NiTaO4 (F222) (on the lattice of FeTaO4) was studied in AM05, where its density of states N(E) averaged over approximately E_F ± 0.4 eV equals 0.472 states/eV per atom and its largest atomic spin magnetic moment equals 0.779 μB. Within r²SCAN+rVV10, spinel Y₂MgTe₄ is found to have an E_above_hull of 12 meV atom⁻¹, a cohesive energy (E_coh) of 4.42 eV atom⁻¹, a mass density of 4.86 g cm⁻³ and an E_form (SOC) of -1.476 eV atom⁻¹. Within DFT (r2SCAN), La₅Al₂Ge₂ (Cmce) is found to have a Drude plasma frequency of 1.93 eV, an RMS Fermi velocity of 2.87 ×10⁵ m/s, a figure of merit ρ_0λ of 41.2 ×10⁻¹⁶ Ω m², a lowest Drude plasma frequency of 0.84 eV, a maximum Drude plasma frequency of 2.48 eV and an electrical resistivity times electron mean free path (ρ·λ) for transport along the best axis of 26.3 ×10⁻¹⁶ Ω m². the a-Ti₀.₉Y₀.₁O₁.₉₅/GaN heterojunction was studied in dielectric-dependent PBE0 (remark: a learned potential made the glass), where its calculated gate dielectric bandgap equals 4.659 eV. an ErZnAsO(001) slab (P4/nmm) (top layer half a plane of Zn, then As) was studied in DFT (r2SCAN), where its surface formation energy equals 1.26 J m-2. Within r²SCAN with HSE06 band edges, a vacant sulfur site in SrAgSF (P4/nmm) (remark: further charges may be stable; The perfect crystal gains by a distortion that a defect or a carrier set off in another calculation, so it is probably unstable at 0 K, and these numbers are for the undistorted form) is found to have a zero-phonon line for electron capture in charge state +1 of 1.39 eV, a Franck–Condon relaxation energy on electron trapping by the +1 charge state of 0.58 eV, a mean energy of the phonons coupled to electron capture by a center of charge +1 of 21 meV, a lower bound on the Huang–Rhys factor S for electron capture in charge state +1 of 27.1, a classical ΔE_b for nonradiative electron capture at charge +1 of 0.29 eV and an emission peak energy for radiative electron capture in charge state +1 of 0.82 eV. Within DFT (r2SCAN), Mo₃Al₈ (C2/m) is found to have a second-order elastic constant C44 of 135 GPa, a second-order elastic constant C55 of 121 GPa, a second-order elastic constant C66 of 137 GPa, a second-order elastic constant C15 of 9.1 GPa, a second-order elastic constant C25 of -19.0 GPa and a second-order elastic constant C35 of -10.2 GPa. Within r²SCAN+U, HfTaMoO₆ (P3̄1c) is found to have an E_above_hull of 101 meV atom⁻¹, a mass density of 8.43 g cm⁻³ and an E_form (SOC) of -3.012 eV atom⁻¹. RhGeSb (P2₁/c) was studied in DFT (r2SCAN), where its volume-specific absorption cross-section σ_abs/V of a small sphere in H₂O (400–700 nm) equals 11 μm²/μm³ and its volume-specific absorption cross-section σ_abs/V of a small sphere in H₂O (700–1350 nm) equals 7.3 μm²/μm³. MnPtCu₁₄ (Amm2) was studied in DFT (r2SCAN), where its formation energy equals -0.05 eV atom⁻¹. Within DFT (r2SCAN), a chlorine substitutional on nitrogen in Zr₈C₅N₃ (R3̄m) (1 in 6) (remark: doubtful) is found to have a ΔE_sub of 3.10 eV. Within DFT (r2SCAN), HoRuB₂ (Pnma) is found to have a Drude plasma frequency of 2.20 eV, an RMS Fermi velocity of 1.88 ×10⁵ m/s, a figure of merit ρ_0λ of 21.3 ×10⁻¹⁶ Ω m², a lowest Drude plasma frequency of 2.13 eV, a maximum Drude plasma frequency of 2.30 eV and an electrical resistivity times electron mean free path (ρ·λ) for transport along the best axis of 19.6 ×10⁻¹⁶ Ω m². Within DFT (r2SCAN), SrCaMgF₆ (P3̄1c) is found to have a splitting of the top two valence bands of 0.00 eV. Within r²SCAN+rVV10, a RbNi₄As₃(001) slab (P4/mmm) (no spin) is found to have a surface formation energy of 0.49 J m-2. Within r²SCAN+U, Tl4CdPu3O12 (Im-3m) is found to have a VBM offset between the two spin channels of 0.25 eV and a spin splitting between the conduction band edges of 0.83 eV. The (110) surface of Ba19In9N9 (C2/m) was studied in r²SCAN+rVV10 (remark: perhaps lowered by a distortion), where its surface formation energy equals 0.58 J m-2. Within r²SCAN+rVV10 with HSE06 band edges, a TiAl (101)/c-BN (110) Schottky contact (remark: this method failed a lab check: a barrier's change between two metals on one substrate) is found to have a φ_Bn of 3.31 eV and a φ_Bp of 2.48 eV. Within r²SCAN+rVV10, C₁₆H₁₁NOS₂ (P1̄) is found to have an electron effective mass m_e* along the a direction of 4.5 m_e. Within DFT (r2SCAN), VFe4Zn (F-43m) is found to have an ε_2 at 0.5 eV excluding the intraband (Drude) term of 61, an ε_2 at 0.75 eV excluding the intraband (Drude) term of 77, an ε_2 at 1 eV excluding the intraband (Drude) term of 55, an ε_2 at 1.25 eV excluding the intraband (Drude) term of 47, an ε_2 at 1.5 eV excluding the intraband (Drude) term of 27 and an ε_2 at 2 eV excluding the intraband (Drude) term of 26. SrCaSn₂P₂ (P4mm) was studied in r²SCAN+rVV10, where its CIELAB lightness L* equals 70, its CIELAB a* equals -3, its CIELAB b* equals 9 and its CIELAB chroma C* equals 9. ScAs (100) on top of ZnSe (110) was studied in r²SCAN+rVV10 (remark: this method failed a lab check: work of separation), where its W_sep equals 0.78 J m-2. SrMg₂Ge₂ (I4/mmm) was studied in DFT (r2SCAN), where its shear modulus G equals 37.9 GPa, its elastic modulus (E) equals 91.1 GPa, its Poisson coefficient equals 0.20, its mass density equals 4.00 g cm⁻³, its bulk modulus of elasticity equals 51.0 GPa and its A_U equals 0.15. Ti₆ON (P3̄1c) was studied in DFT (r2SCAN), where its volume-specific absorption cross-section σ_abs/V of a small sphere in H₂O (400–700 nm) equals 14 μm²/μm³ and its volume-specific absorption cross-section σ_abs/V of a small sphere in H₂O (700–1350 nm) equals 4.3 μm²/μm³. Within r²SCAN+U, Mg₂TaMoO₆ (P2₁/m) is found to have a largest local spin moment inside an integration sphere of 1.70 μB and a total energy of the lowest non-AM ordering minus that of the lowest AM ordering of -3.1 meV per magnetic atom.